Calculated properties

Crystal & Symmetry & Functional & Remark & Result \\
\hline
In2AlP2As & P3m1 & GFN1-xTB (tight binding) & - & volume of the conventional unit cell (6 atoms) 147.2 Å³ \\
orthorhombic TiGeO$_4$ & Cmmm, No. 65 & MACE-MPA-0 (machine-learned potential) & - & volume of the conventional unit cell 122.5 Å³; number of atoms in the cell 12; volume per atom 10.21 Å³ \\
Cu3AsSe3S & R3m & LDA & - & volume of the conventional unit cell (hexagonal axes) 477.8 Å³; number of atoms in the cell 24 \\
tetragonal CdSb$_2$ & I4$_1$22, No. 98 & MACE-MPA-0 (machine-learned potential) & - & volume of the conventional unit cell 403.8 Å³; number of formula units Z 4 \\
monoclinic HgFe$_2$(AsO$_4$)$_2$(OH)$_2$ & P2$_1$/c, No. 14 & r²SCAN+U & - & volume of the conventional unit cell (Z = 2) 397.8 Å³ \\
beta-MnO2 & P42/mnm & r²SCAN+U+rVV10 & - & volume of the conventional unit cell (Z = 2) 55.02 Å³; volume per atom 9.170 Å³ \\
tetragonal Co$_3$AsP & P4/nmm, No. 129 & r²SCAN+rVV10 & - & volume of the conventional unit cell 135.3 Å³; number of formula units Z 2 \\
cubic palladium diselenide & Pa-3, No. 205 & r2SCAN & - & volume of the conventional unit cell (Z = 4) 242.6 Å³ \\
TmRh4B4 & P42/nmc & r2SCAN & - & volume of the conventional unit cell (Z = 2) 206.5 Å³; volume per atom 11.47 Å³ \\
trigonal ordered GaTe$_{0.125}$Se$_{0.875}$ & P3m1, No. 156 & PET-MAD-S 1.6+D3(BJ) (machine-learned potential) & - & volume of the conventional unit cell (16 atoms) 401.5 Å³ \\
tetragonal CsK$_2$Au$_3$ & P4/mmm, No. 123 & r2SCAN & - & volume of the conventional unit cell (Z = 1) 197.5 Å³ \\
rhombohedral Hf$_3$ZrSe$_4$H$_8$ & R3m, No. 160 & PBEsol & - & volume of the conventional unit cell (hexagonal axes) 561.2 Å³; number of formula units Z 3; volume per atom 11.69 Å³ \\
CdHg2ZnS2Se2 & Pmm2 & PET-OMAD-S (machine-learned potential) & - & volume of the conventional unit cell 200.9 Å³; number of formula units Z 1; volume per atom 25.11 Å³ \\
tetragonal Sr$_2$Mn$_2$ZnBi$_3$ & I4mm, No. 107 & SevenNet-0 (machine-learned potential) & - & volume of the conventional unit cell (16 atoms) 474.0 Å³ \\
monoclinic K$_{14}$Co$_8$O$_{23}$ & Cm, No. 8 & r²SCAN+U & - & volume of the conventional unit cell 1548 Å³; number of atoms in the cell 90 \\
SrCuO2 & Cmmm & N12 & - & volume of the conventional unit cell (Z = 4) 210.2 Å³ \\
Mg3AsBr3 & Pm, no. 6 & PET-OMAD-S+D3(BJ) (machine-learned potential) & doubtful: it relaxed to a cell whose proportions differ from the given one's by over 8% & volume of the conventional unit cell (7 atoms) 196.6 Å³; volume per atom 28.08 Å³ \\
rhombohedral nickel(II) selenide & R-3m, No. 166 & r²SCAN+rVV10 & - & volume of the conventional unit cell (hexagonal axes) 212.0 Å³; number of atoms in the cell 12 \\
monoclinic ordered Al$_{0.5}$In$_{0.5}$P$_{0.25}$As$_{0.75}$ & C2/m, No. 12 & BEEF-vdW & - & volume of the conventional unit cell (16 atoms) 333.4 Å³ \\
orthorhombic Ga$_3$AlPBi$_3$ & Pmm2, No. 25 & PBEsol & - & volume of the conventional unit cell (8 atoms) 227.0 Å³; volume per atom 28.37 Å³ \\
hexagonal zinc(II) selenide & - & PBE & - & volume of the conventional unit cell 94.59 Å³; number of atoms in the cell 4 \\
orthorhombic SrCuOS & Pmmm, No. 47 & PBE & - & volume of the conventional unit cell 73.96 Å³; number of formula units Z 1; volume per atom 18.49 Å³ \\
monoclinic Li$_2$TaNbO$_6$ & C2, No. 5 & PBEsol & - & volume of the conventional unit cell 238.2 Å³; number of formula units Z 2 \\
orthorhombic Sc$_2$PdCuAl$_4$ & Amm2, No. 38 & HSE06 & - & volume of the conventional unit cell (16 atoms) 269.2 Å³ \\